Simulation summary

We ran r²SCAN+rVV10 shifted to the HSE06 gap on K$_{2}$PuSe$_{3}$ (No. 12) and found that its zero-frequency electronic refractive index is 2.46, its optical permittivity ε$_{opt}$ is 6.05, its real part of the complex refractive index at 589 nm is 2.62, its optical anisotropy Δn in the long-wavelength limit is 0.374, its birefringence (λ = 589 nm) is 0.086 and its E$_{onset}$ (direct absorption, α = 1/μm) is 1.47 eV.

When the (001) surface plane of Fe$_{3}$Al$_{8}$ (No. 15) (top layer Al, then Fe, Al and Al) is calculated with r2SCAN, the direction-averaged surface stress (tensile positive) is 0.6 N/m.

We ran HSE06 on MgTiPt$_{2}$Sb$_{2}$ (No. 122) and found that its calculated lowest direct bandgap is 1.05 eV, its calculated E$_{gap}$ with SO coupling is 0.99 eV and its calculated SOC-corrected minimum direct gap is 0.99 eV.

We ran r²SCAN+rVV10 with HSE06 band edges on Pnnm PtO2(110) on Fd-3m Si(100), fit 3 and found that its VBO (film − the substrate) is -0.965 eV and its CBO (film − the substrate) is 0.0329 eV.

When ordered In$_{0.5}$GaAl$_{0.5}$O$_{3}$ (No. 148) is calculated with PET-OMat-S+D3(BJ) (machine-learned potential) (remark: without LO-TO splitting), the maximum zone-center phonon frequency (no LO-TO splitting) is 673 1/cm.

When CrIrAl2 (Fm-3m) is calculated with r²SCAN+SOC, the spin magnetization is 0.69 T.

We ran r²SCAN+rVV10 on CoMnTa$_{2}$Te$_{4}$ (No. 31) and found that its calculated electronic band gap is 0.00 eV.

When Sc$_{3}$WRu$_{4}$ (No. 123) is calculated with LAK, the electronic density of states near the Fermi level (within about 0.2 eV) is 0.386 states/eV per atom.